iron (Fm-3m) by DFT (PBEsol) (remark: doubtful) -> unit cell volume 39.43 Å³, number of atoms in the cell 4